[r2SCAN] Zr3Co2Ga3 (Cmcm): energy above hull = 72 meV/atom, cohesive energy = 4.89 eV/atom, states at Fermi level = 0.57 per eV per atom, unenhanced Sommerfeld coefficient = 10.80 mJ/(mol K²), density = 7.46 g/cm³
[r2SCAN+rVV10] Ba2Ge2Bi (Cmmm): energy above hull = 44 meV/atom, cohesive energy = 3.81 eV/atom, states at Fermi level = 0.42 per eV per atom, unenhanced Sommerfeld coefficient = 4.95 mJ/(mol K²), density = 6.61 g/cm³, formation energy with spin-orbit coupling = -0.787 eV/atom